r2SCAN+rVV10 predicts that Ag2AlGeTe4 (Pmn21) has an energy of formation of -0.16 eV per atom. DFT-PBEsol predicts that MgKSb (P4/nmm) has an energy of formation of -0.59 eV per atom. DFT-r2SCAN gives Ca$_{4}$C$_{3}$ (P2/m) an energy of formation of -0.12 eV per atom. DFT-r2SCAN gives InAuTi$_{6}$ (Pm-3) an energy of formation of -0.28 eV per atom. r2SCAN+U predicts that AlNiTeO$_{6}$ (Pc) has an energy of formation of -1.74 eV per atom. DFT-r2SCAN predicts that Al$_{8}$Ag$_{4}$Y (I4/mmm) has an energy of formation of -0.16 eV per atom. SevenNet-l3i5 (machine-learned potential) predicts that CrNb$_{3}$ (P4/mmm) has an energy of formation of 0.07 eV per atom. DFT-HSE06 predicts that Pb$_{5}$Ir$_{2}$ (C2/c) has an energy of formation of 0.10 eV per atom. SevenNet-l3i5 (machine-learned potential) predicts that ZnNiPdLa (R3m) has an energy of formation of -0.58 eV per atom. DFT-HSE06 predicts that MgZnSi2As4 (I-4) has an energy of formation of -0.32 eV per atom. DFT-r2SCAN gives Cu3Sn (Cmcm) an energy of formation of 0.03 eV per atom. Experiment gives Cu3Sn (phase not stated) a formation enthalpy of -8 kcal/mol (298 K). r2SCAN+U gives VTaScO$_{6}$ (P4$_{2}$nm) an energy of formation of -3.16 eV per atom.